Calculated properties

compound & symmetry & system & method & result \\
\hline
Mg2CoIr5B2 & P4/mbm, No. 127 & - & r2SCAN & isochoric heat capacity (50 K) 56 J/(mol K); isochoric heat capacity (100 K) 125 J/(mol K); isochoric heat capacity (200 K) 190 J/(mol K); isochoric heat capacity (298 K) 216 J/(mol K); isochoric heat capacity (600 K) 240 J/(mol K); isochoric heat capacity (1000 K) 246 J/(mol K) \\
AgIn2Sn & P-3m1, No. 164 & - & r2SCAN & energy above hull 97 meV/atom; cohesive energy 2.68 eV/atom; states at Fermi level 0.43 per eV per atom; unenhanced Sommerfeld coefficient 4.08 mJ/(mol K²); density 7.34 g/cm³; formation energy with spin-orbit coupling 0.047 eV/atom \\
Ti3Mo3Ge2Si & P-62m, No. 189 & uniaxial strain ∥ [0001]: -2% & PBEsol+DMFT & electronic heat capacity coefficient γ 19.188 mJ/(mol K²) \\
(110) orthorhombic BaVS3 surface & - & 5.7 Å thin film & PBEsol+DMFT & electronic heat capacity coefficient γ 38.615 mJ/(mol K²) \\